According to HSE06 hybrid DFT, Zn8Sn3GeO16 (Cm) has an average distance from Ge to its 4 nearest neighbors of 1.778 Å and an average distance from Sn to its 4 nearest neighbors of 1.958 Å.